DFT results

Crystal & Space group & System & Functional & Remark & Result \\
\hline
magnesium nitride & R-3c & - & DFT-r2SCAN & - & bulk modulus 122 GPa \\
NaInHfCl$_6$ (sodium indium hafnium chloride) & P-31c & - & r2SCAN+rVV10 & - & electrons per atom (filled shells, In 5s) 1.9; band centre from the valence band top (filled shells, In 5s) -1.91 eV; electrons per atom (filled shells, In 5p) 0.7; electrons per atom (filled shells, Hf 5d) 2.4; electrons per atom (filled shells, Cl 3p) 5.4; band centre from the valence band top (filled shells, Cl 3p) -3.01 eV \\
(001) cebaite Ba$_3$Ce$_2$C$_5$O$_{15}$F$_2$ surface & - & outermost layer 2 O, subsurface BaC, from the bulk band edges & DFT-HSE06 & - & surface electron affinity 0.15 eV \\
Sr$_2$Hf$_3$O$_8$ (strontium hafnium oxide) & C2/m & - & DFT-r2SCAN & - & gap slope with pressure 6.4 meV/GPa; theoretical gap slope with log volume -0.74 eV; hydrostatic bulk modulus 115 GPa \\
chalcopyrite cadmium germanium arsenide & - & In substituting for Cd (In$_{Cd}$) & r2SCAN+rVV10 with HSE06 band edges & - & transition level above valence band (+1/0) 0.52 eV; transition level below conduction band (+1/0) 0.00 eV \\
Li$_6$MnN$_4$ (lithium manganese nitride) & P-43m & double counting: fixed, bands: r2scan, kelvin: 600 & r2SCAN+DMFT at 600 K with a fixed double counting & - & magnetic ions' share of the states at the poorer edge of the gap by DMFT, taken as 0 if there is no gap or a wide band sets it 0.00 % \\
AgZnRhF6 & P-31c & - & DFT-r2SCAN & - & highest phonon frequency 551 cm-1; mean phonon frequency 262 cm-1; Debye temperature of the mean phonon frequency 503 K; widest phonon gap 63 cm-1; zero point energy 48.7 meV/atom; isochoric specific heat at 298 K 0.490 J/(g K) \\
thortveitite-type calcium pyroarsenate & - & - & DFT-HSE06 & - & theoretical band gap 5.71 eV \\
Ti$_2$O$_2$N & C2/c & - & DFT-r2SCAN & - & contrast of the reflectance between polarisations at 555 nm 11 points \\
Sc$_2$Rb$_2$As$_2$O & I4/mmm & - & r2SCAN+rVV10 & - & distance to the next valence band 0.30 eV \\
Zr$_8$O$_{15}$ (zirconium oxide) & Pmm2 & - & DFT-r2SCAN & - & bulk modulus 186 GPa \\
Ba-In compound BaIn$_2$ & P6/mmm & - & DFT-HSE06 & without LO-TO splitting & highest zone-center phonon frequency 156 cm-1 \\
Zr$_3$Nb$_2$HfGeSi$_2$ & Amm2 & - & AM05 & doubtful: it includes the strain energy of another functional's geometry & formation energy -0.59 eV/atom \\
CsBiHgCl$_6$ (cesium bismuth mercury chloride) & P312 & - & r2SCAN+rVV10 & - & field gradient Vzz (Cl) -9.00 ×10²¹ V/m²; field gradient's asymmetry (Cl) 0.56; quadrupole coupling size (Cl) 17.8 MHz; highest NQR line (Cl) 9.35 MHz \\
Y-Ni-In compound Y$_5$Ni$_6$In$_{11}$ & Cmmm & - & DFT-r2SCAN & - & electrons per atom (filled shells, In 5p) 2.3; band centre from the Fermi level (filled shells, In 5p) -3.19 eV \\
Ta (110)/HoMg (110) & - & - & r2SCAN+rVV10 & - & work of separation 3.09 J/m²; shortest distance across 3.00 Å; contact potential 1.21 eV \\
Ba$_2$AgSi$_3$ (barium silver silicide) & Fddd & (010) facet, outermost layer Ag (out of AgSi$_2$), subsurface Si, 2 Si (out of AgSi$_2$), 4 Ba, AgSi$_2$, Si, Si, AgSi$_2$ and 4 Ba & DFT-r2SCAN & - & outer atoms move out from slab middle (Ag) -0.45 Å \\
iodine & I4/mmm & - & LDA (VWN) & - & density of states within about 0.2 eV of the Fermi level 0.513 states/eV per atom \\
Bi$_2$Mn$_4$O$_9$ (bismuth manganese oxide) & C2/c & - & DFT-r2SCAN & - & bulk modulus 150 GPa \\
YCuZnAs2 & P3m1 & - & r2SCAN+SOC & The undoped crystal's own electrons and holes change the coefficient by 10 μV/K or more up to 10¹⁸ per cm³ at 300 K, up to 10¹⁹ at 600 K and up to 10²⁰ at 900 K, and the second set's often at heavier doping and lower temperature too. Those values hang on the gap, and on giving electrons and holes the same relaxation time. r2SCAN usually makes a gap too narrow. HSE06 gives these bands a gap of 0.37 eV & undoped conductivity over relaxation time (300 K) 0.13 ×10¹⁸ per Ω m s; undoped conductivity over relaxation time (600 K) 1.3 ×10¹⁸ per Ω m s; undoped conductivity over relaxation time (900 K) 4.1 ×10¹⁸ per Ω m s \\
CuV$_2$S$_4$ (copper vanadium sulfide) & Fd-3m & - & r2SCAN+D3 & - & formation energy -0.99 eV/atom \\
body-centered cubic elemental mercury & - & - & DFT-r2SCAN & - & nearest neighbours (Hg–Hg) 3.27 Å \\
As2SO6 & P21212 & Ge on As's site, in the growth that favours it most & r2SCAN+rVV10 with HSE06 band edges & - & formation energy with Fermi level at valence band top (charge +1) 0.27 eV; formation energy with Fermi level at valence band top (charge 0) 2.06 eV; formation energy with Fermi level at valence band top (charge -1) 3.86 eV \\
La$_3$YO$_6$ (lanthanum yttrium oxide) & R-3 & Mg substituting for La (Mg$_{La}$) & r2SCAN with HSE06 band edges & - & zero phonon line (electron capture at charge 0) 4.24 eV; relaxation energy (electron capture at charge 0) 1.34 eV; mean phonon energy (electron capture at charge 0) 51 meV; lower bound on the Huang Rhys factor (electron capture at charge 0) 26.1; classical barrier to nonradiative capture (electron capture at charge 0) 1.56 eV; emission peak if radiative (electron capture at charge 0) 2.89 eV \\
SnY$_4$CSb & Cmcm & - & DFT-r2SCAN & - & elastic constant (C44) 26.4 GPa; elastic constant (C55) 66.5 GPa; elastic constant (C66) 26.7 GPa \\
YCuSnTe$_3$ (yttrium copper tin telluride) & P2$_1$/m & - & r2SCAN+rVV10 & - & energy above hull 63 meV/atom; cohesive energy 3.99 eV/atom; density 6.20 g/cm³; formation energy with spin-orbit coupling -0.741 eV/atom \\
LaMg2Zn2 & I4/mmm & on the lattice of SrMg2Zn2 & HISS & - & density of states within about 0.2 eV of the Fermi level 0.632 states/eV per atom \\
AlSiON glass (24.3 at.% Al, 16.2 at.% Si, 41.1 at.% O and 18.5 at.% N) & - & - & r2SCAN+rVV10 & a learned potential made the glass; this method failed its lab check; its conductivities tend to be low & Allen-Feldman thermal conductivity at 300 K 1.31 W/(m K); thermal diffusivity at 300 K 0.582 mm²/s \\
Mn$_5$Ga$_3$Ge$_2$ (manganese gallium germanide) & Cmcm & - & DFT-r2SCAN & - & bulk modulus 62 GPa \\
La-Pd-Zn compound La$_3$Pd$_3$Zn & Cmcm & - & DFT-r2SCAN & - & mean Bader charge (La) 1.32 e; mean Bader charge (Pd) -1.24 e; mean Bader charge (Zn) -0.24 e \\
YMnF$_6$ (yttrium manganese fluoride) & Fm-3m & - & DFT-r2SCAN & doubtful: the run may have ended in a false, metastable or unconverged electronic or spin state & lowest optical phonon at the zone centre (negative if imaginary) -1366 cm⁻¹ \\
InHf$_2$P$_3$O$_{12}$ & R-3c & - & DFT-r2SCAN & - & electrons per atom (filled shells, P 3p) 1.0; band centre from the valence band top (filled shells, P 3p) -5.86 eV; electrons per atom (filled shells, O 2p) 5.0; band centre from the valence band top (filled shells, O 2p) -3.50 eV \\